First-principles data

Calculations on tetragonal NbCo4Ge3 (I4/mmm, tetragonal) with rMS-RPBEl yield a computed electronic band gap of 0.0 eV.

Calculations on monoclinic Tl2Sn2S5 (C2/c, monoclinic) with r²SCAN+rVV10 yield an energy above the convex hull of 10 meV/atom, a crystal binding energy relative to isolated atoms of 3.51 eV atom⁻¹, a crystal density of 5.73 g/cm3 and a formation energy per atom including spin-orbit coupling of -0.472 eV atom⁻¹. In the lab, it shows a density of 5.73 g/cm³ (monoclinic, calculated from X-ray cell).

With r²SCAN+rVV10, we obtain for monoclinic Na2UGeTe4 (P2/m, monoclinic) a main component Vzz of the EFG tensor at Ge of 2.20 ×10²¹ V/m², a ηQ(Ge) of 0.51, an unsigned quadrupole coupling constant (QCC) of Ge of 10.4 MHz and a highest NQR transition frequency for Ge of 1.70 MHz.

With r²SCAN, we obtain for tetragonal Sc2MgP2 (P4/mbm, tetragonal) an ε2 at 0.5 eV excluding the intraband (Drude) term of 25, an ε2 at 0.75 eV excluding the intraband (Drude) term of 17, an ε2 at 1 eV excluding the intraband (Drude) term of 12, an ε2 at 1.25 eV excluding the intraband (Drude) term of 15, an ε2 at 1.5 eV excluding the intraband (Drude) term of 21 and an ε2 at 2 eV excluding the intraband (Drude) term of 20.

With r²SCAN, we obtain for monoclinic La3Mg3Ru2 (C2/m, monoclinic) an ε2 at 3 eV excluding the intraband (Drude) term of 12 and an ε2 at 5 eV excluding the intraband (Drude) term of 5.9.

Calculations on AlB5Sb5As (Pm) with PBEsol yield a wavenumber of the lowest-lying optical phonon at the Brillouin zone centre (negative if imaginary) of 70.97 cm-1.

Calculations on monoclinic Li6CoFe(CO3)2(PO4)2 (Pm, monoclinic) with r²SCAN+U yield an average Bader volume per Li atom of 3.4 Å^3, an average Bader volume per Co atom of 9.6 Å^3, an average Bader volume per Fe atom of 9.8 Å^3, an average Bader volume per C atom of 3.3 Å^3, an average Bader volume per P atom of 2.7 Å^3 and an average Bader volume per O atom of 15.1 Å^3.

With HSE06, we obtain for rhombohedral CsPb2NpO6 (R3, rhombohedral) a computed electronic band gap of 2.4 eV.

Calculations on monoclinic Ba3CrSn2O9 (C2/m, monoclinic) with r²SCAN+U yield an average second-order on-site IFC of Ba atoms of 126 N/m, an average second-order on-site IFC of Cr atoms of 296 N/m, an average second-order on-site IFC of Sn atoms of 394 N/m and an average second-order on-site IFC of O atoms of 161 N/m.

With r²SCAN+rVV10, we obtain for trigonal BaCaAg2Sb2 (P-3m1, trigonal) a computed electronic band gap of 0.1 eV.

With r²SCAN, we obtain for CaTiPt2Al (I-4m2) an ε2 at 0.5 eV excluding the intraband (Drude) term of 68, an ε2 at 0.75 eV excluding the intraband (Drude) term of 24, an ε2 at 1 eV excluding the intraband (Drude) term of 19, an ε2 at 1.25 eV excluding the intraband (Drude) term of 29, an ε2 at 1.5 eV excluding the intraband (Drude) term of 16 and an ε2 at 2 eV excluding the intraband (Drude) term of 17.

With r²SCAN+rVV10, we obtain for H2Si2O3 (R-3) a C15 of 1.3 GPa.

With r²SCAN, we obtain for elpasolite K2LiAlF6 a potassium phonon band centre of 155 cm-1, a lithium phonon band centre of 287 cm-1, an aluminum phonon band centre of 459 cm-1 and a fluorine phonon band centre of 300 cm-1.

With r²SCAN+rVV10 shifted to the HSE06 gap, we obtain for LaCuTe2 (P2/m) a static index of refraction (electronic only) of 3.18, an electronic dielectric constant of 10.1, an optical constant n at 589 nm of 4.02, a Δn(λ → ∞) of 0.116, a birefringence (λ = 589 nm) of 0.280 and a threshold energy for direct absorption of 1 per micrometer of 1.41 eV.

With PBEsol, we obtain for tetragonal YFe2Al2 (I4/mmm, tetragonal) (spins alternating (110) planes) a crystal density of 5.315 g/cm3 and a mean distance to the closest neighbouring atom of 2.416 Å.

Calculations on holes in BaMoO4 (I41/amd) with HSE06+SOC yield a Seebeck coefficient at 600 K and a carrier concentration of 1e+18 cm⁻³ of 848 uV/K, a Seebeck coefficient at 600 K and a carrier concentration of 1e+19 cm⁻³ of 649 uV/K, a Seebeck coefficient at 600 K and a carrier concentration of 1e+20 cm⁻³ of 451 uV/K and a Seebeck coefficient at 600 K and a carrier concentration of 1e+21 cm⁻³ of 254 uV/K.

Calculations on rhombohedral RbNa2NpBr6 (R3, rhombohedral) with r²SCAN+rVV10 shifted to the HSE06 gap yield a static index of refraction (electronic only) of 1.69, an electronic dielectric constant of 2.85, an optical constant n at 589 nm of 1.71, a Δn(λ → ∞) of 0.015, a birefringence (λ = 589 nm) of 0.019 and an Abbe number of 38.

Calculations on FeTiO3 (Cmcm) with r²SCAN+U yield an energy above the convex hull of 76 meV/atom and a crystal density of 3.41 g/cm3. In experiments on FeTiO3 (ilmenite, R-3), the density is 4.75 g/cm³ (specific gravity of mineral).

Calculations on trigonal RbCd(SO4)2 (P-3, trigonal) with r²SCAN yield a ρ × λ (worst axis) of 83.5 ×10⁻¹⁶ Ω m² and a transport spin polarisation of -100 %.

With r²SCAN+U, we obtain for triclinic MnV3Sb2(PO4)6 (P1, triclinic) a logarithmic derivative of the magnetic moment with respect to volume of 0.00 and a bulk modulus of 55.7 GPa.

Calculations on hexagonal Fe2BP3O12 (P63/m, hexagonal) with r²SCAN+D4 yield a spin contribution to the Fe magnetic moment of 3.92 μ_B.

With HSE06, we obtain for C7H4OCl2 (P21) a computed electronic band gap of 3.6 eV.

With r²SCAN+rVV10, we obtain for monoclinic Ga2S3 (Cm, monoclinic) a b-axis electron effective mass of 0.23 mₑ, an effective electron mass at 8° to the ab-plane normal of 0.50 mₑ and an effective mass of electrons at an angle of 8° to the crystallographic a axis of 0.65 mₑ.

Calculations on trigonal SrGe3Si4 (P-3m1, trigonal) with r²SCAN, with independent particles yield a k_film(365 nm) of 2.51 and a n_film(365 nm) of 4.15.

Calculations on pyroxene-type BiGaO3 with r²SCAN+rVV10 yield a computed Eg (direct) of 2.43 eV.

With r²SCAN, we obtain for tetragonal Ag2InGaS4 (I-4, tetragonal) a crystal density of 4.76 g/cm3, a decomposition energy (negative if stable) of 0 meV/atom and a crystal binding energy relative to isolated atoms of 3.45 eV atom⁻¹.

Calculations on trigonal HgTc2O8 (P-3m1, trigonal) with r²SCAN+rVV10 shifted to the HSE06 gap yield a threshold energy for direct absorption of 1 per micrometer of 4.62 eV, a computed absorption threshold measured from the band-gap energy of 0.18 eV, a threshold energy for direct absorption of 10 per micrometer of 4.67 eV, a linear absorption coefficient (direct transitions, 589 nm) of 0.00 per μm and an ideal solar cell efficiency η (thickness L = 0.5 μm, direct absorption) of 0.0 %.

With r²SCAN+rVV10 shifted to the HSE06 gap, we obtain for rhombohedral K4ScPu3S8 (R-3m, rhombohedral) a static index of refraction (electronic only) of 2.27, an electronic dielectric constant of 5.14, an optical constant n at 589 nm of 2.64, a Δn(λ → ∞) of 0.275, a birefringence (λ = 589 nm) of 0.622 and a threshold energy for direct absorption of 1 per micrometer of 2.14 eV.

Calculations on AlB2-type NbB2 with BEEF-vdW yield a lattice parameter a of 3.109 Å and a unit-cell edge length c of 3.329 Å. Experimentally, NbB2 (P6/mmm) has a = 3.086 Å (hexagonal).

With r²SCAN, we obtain for trigonal NiPtSn2 (P-3m1, trigonal) a mean Bader effective charge QB of Ni of -0.28 e, a mean Bader effective charge QB of Pt of -1.07 e and a mean Bader effective charge QB of Sn of 0.68 e.

Calculations on orthorhombic NbTa2Mo3 (Cmm2, orthorhombic) with SOGGA yield a heat of formation of 0.0 eV atom⁻¹.

Calculations on amorphous Si63Y37 oxynitride with 32% N with r²SCAN+rVV10 (remark: a learned potential made the glass) yield an amorphous limit of thermal conductivity (Cahill–Pohl) at 300 K of 1.1 W/(m·K), a high-temperature minimum thermal conductivity (Cahill model) of 1.3 W/(m·K), a speed of sound (longitudinal) of 6.25 km s⁻¹ and a shear wave velocity of 3.49 km s⁻¹.